First-principles data

At the DFT-r2SCAN level, Cr2Pd9Pt in P4/mmm shows an energy above hull of 25 meV/atom, a cohesive energy of 4.24 eV/atom, a states at Fermi level of 1.43 per eV per atom, an unenhanced Sommerfeld coefficient of 40.4 mJ/(mol K²), a density of 11.76 g/cm³ and a formation energy with spin-orbit coupling of -0.115 eV/atom.

At the r²SCAN+rVV10 level, Rb2Np2S5 in Cmce shows an energy above hull of 38 meV/atom, a cohesive energy of 4.73 eV/atom, a states at Fermi level of 0.04 per eV per atom, an unenhanced Sommerfeld coefficient of 0.72 mJ/(mol K²), a density of 5.78 g/cm³ and a formation energy with spin-orbit coupling of -1.733 eV/atom.

At the DFT-r2SCAN level, Gd2Pd3PtSn2 in P3m1 shows an energy above hull of 5 meV/atom, a cohesive energy of 4.99 eV/atom, a states at Fermi level of 0.47 per eV per atom, an unenhanced Sommerfeld coefficient of 8.88 mJ/(mol K²), a density of 10.81 g/cm³ and a formation energy with spin-orbit coupling of -0.909 eV/atom.

According to DFT-r2SCAN, Fe8Al3 in R-3m has an energy above hull of 25 meV/atom, a cohesive energy of 4.55 eV/atom, a states at Fermi level of 0.73 per eV per atom, an unenhanced Sommerfeld coefficient of 18.9 mJ/(mol K²) and a density of 6.55 g/cm³.

At the DFT-r2SCAN level, Ta2MnPt9 in P4/mmm shows an energy above hull of 26 meV/atom, a cohesive energy of 6.55 eV/atom, a states at Fermi level of 0.09 per eV per atom, an unenhanced Sommerfeld coefficient of 2.4 mJ/(mol K²), a density of 19.41 g/cm³ and a formation energy with spin-orbit coupling of -0.674 eV/atom.

According to DFT-r2SCAN, Fe2Zn in I4/mmm has an energy above hull of 61 meV/atom, a cohesive energy of 3.55 eV/atom, a states at Fermi level of 0.60 per eV per atom, an unenhanced Sommerfeld coefficient of 4.23 mJ/(mol K²) and a density of 7.93 g/cm³.

At the DFT-r2SCAN level, YMn2B6 in Immm shows an energy above hull of 5 meV/atom, a cohesive energy of 5.87 eV/atom, a states at Fermi level of 0.19 per eV per atom, an unenhanced Sommerfeld coefficient of 3.96 mJ/(mol K²) and a density of 5.34 g/cm³.

According to DFT-r2SCAN, Fe2MoAl in P4/mmm has an energy above hull of 174 meV/atom, a cohesive energy of 4.67 eV/atom, a states at Fermi level of 0.67 per eV per atom, an unenhanced Sommerfeld coefficient of 6.36 mJ/(mol K²) and a density of 7.38 g/cm³.

According to r²SCAN+rVV10, Ta2CTe2 in P-3m1 has an energy above hull of 0.0 meV/atom, a cohesive energy of 6.44 eV/atom, a states at Fermi level of 0.17 per eV per atom, an unenhanced Sommerfeld coefficient of 2.05 mJ/(mol K²), a density of 10.59 g/cm³ and a formation energy with spin-orbit coupling of -0.552 eV/atom.

At the DFT-r2SCAN level, C14 Ta2Ni3Si shows an energy above hull of 19 meV/atom, a cohesive energy of 6.26 eV/atom, a states at Fermi level of 0.58 per eV per atom, an unenhanced Sommerfeld coefficient of 8.22 mJ/(mol K²), a density of 12.21 g/cm³ and a formation energy with spin-orbit coupling of -0.508 eV/atom.

At the r²SCAN+rVV10 level, KZnSnTe3 in P2_1/m shows an energy above hull of 69 meV/atom, a cohesive energy of 2.85 eV/atom, a states at Fermi level of 0.30 per eV per atom, an unenhanced Sommerfeld coefficient of 4.20 mJ/(mol K²), a density of 5.01 g/cm³ and a formation energy with spin-orbit coupling of -0.575 eV/atom.

Experiment gives HfSiTe (P4/nmm) a density of 8.47 g/cm³ (calculated from lattice parameters). At the r²SCAN+rVV10 level, HfSiTe in P4/nmm shows an energy above hull of 0.0 meV/atom, a cohesive energy of 5.48 eV/atom, a states at Fermi level of 0.21 per eV per atom, an unenhanced Sommerfeld coefficient of 1.47 mJ/(mol K²), a density of 8.35 g/cm³ and a formation energy with spin-orbit coupling of -0.804 eV/atom.

According to DFT-r2SCAN, Ta3Ni20B6 in Fm-3m has an energy above hull of 0.0 meV/atom, a cohesive energy of 5.69 eV/atom, a states at Fermi level of 0.63 per eV per atom, an unenhanced Sommerfeld coefficient of 43.5 mJ/(mol K²), a density of 10.24 g/cm³ and a formation energy with spin-orbit coupling of -0.380 eV/atom.

At the DFT-r2SCAN level, Sc3TaFe8 in R3m shows an energy above hull of 0.0 meV/atom, a cohesive energy of 4.94 eV/atom, a states at Fermi level of 0.34 per eV per atom, an unenhanced Sommerfeld coefficient of 9.7 mJ/(mol K²), a density of 7.42 g/cm³ and a formation energy with spin-orbit coupling of -0.160 eV/atom.

At the r²SCAN+U level, BaYCoMnO5 in Cm shows an energy above hull of 39 meV/atom, a states at Fermi level of 0.11 per eV per atom, an unenhanced Sommerfeld coefficient of 2.34 mJ/(mol K²) and a density of 6.05 g/cm³.

At the DFT-r2SCAN level, PdPt2Ga2 in C2/m shows an energy above hull of 42 meV/atom, a cohesive energy of 4.85 eV/atom, a states at Fermi level of 0.25 per eV per atom, an unenhanced Sommerfeld coefficient of 2.90 mJ/(mol K²), a density of 13.3 g/cm³ and a formation energy with spin-orbit coupling of -0.597 eV/atom.

At the DFT-r2SCAN level, Ta2Ni2Ir in P4/mbm shows an energy above hull of 21 meV/atom, a cohesive energy of 6.93 eV/atom, a states at Fermi level of 0.32 per eV per atom, an unenhanced Sommerfeld coefficient of 3.75 mJ/(mol K²), a density of 15.95 g/cm³ and a formation energy with spin-orbit coupling of -0.468 eV/atom.

At the DFT-r2SCAN level, Zr6AuGa in Pm-3 shows an energy above hull of 19 meV/atom, a cohesive energy of 5.42 eV/atom, a states at Fermi level of 0.93 per eV per atom, an unenhanced Sommerfeld coefficient of 17.52 mJ/(mol K²), a density of 8.15 g/cm³ and a formation energy with spin-orbit coupling of -0.383 eV/atom.

According to DFT-r2SCAN, CaPtCuGe2 in I-4m2 has an energy above hull of 27 meV/atom, a cohesive energy of 4.49 eV/atom, a states at Fermi level of 0.42 per eV per atom, an unenhanced Sommerfeld coefficient of 4.95 mJ/(mol K²), a density of 8.13 g/cm³ and a formation energy with spin-orbit coupling of -0.593 eV/atom.

At the DFT-r2SCAN level, Sc3NiAu2Zn3 in P-62m shows an energy above hull of 5 meV/atom, a cohesive energy of 3.71 eV/atom, a states at Fermi level of 0.69 per eV per atom, an unenhanced Sommerfeld coefficient of 14.58 mJ/(mol K²), a density of 8.39 g/cm³ and a formation energy with spin-orbit coupling of -0.626 eV/atom.

At the DFT-r2SCAN level, MnCu2Al3 in P4/mmm shows an energy above hull of 18 meV/atom, a cohesive energy of 3.88 eV/atom, a states at Fermi level of 0.25 per eV per atom, an unenhanced Sommerfeld coefficient of 3.54 mJ/(mol K²) and a density of 5.53 g/cm³.

At the DFT-r2SCAN level, La2IrCu in P2_1/m shows an energy above hull of 1 meV/atom, a cohesive energy of 5.26 eV/atom, a states at Fermi level of 0.74 per eV per atom, an unenhanced Sommerfeld coefficient of 7.00 mJ/(mol K²), a density of 9.06 g/cm³ and a formation energy with spin-orbit coupling of -0.530 eV/atom.

According to DFT-r2SCAN, CaCu2Al4 in Pnma has an energy above hull of 33 meV/atom, a cohesive energy of 3.77 eV/atom, a states at Fermi level of 0.32 per eV per atom, an unenhanced Sommerfeld coefficient of 5.25 mJ/(mol K²) and a density of 3.76 g/cm³.

According to DFT-r2SCAN, Ti2VRu3 in P4/mmm has an energy above hull of 20 meV/atom, a cohesive energy of 6.14 eV/atom, a states at Fermi level of 0.38 per eV per atom, an unenhanced Sommerfeld coefficient of 5.34 mJ/(mol K²) and a density of 8.85 g/cm³.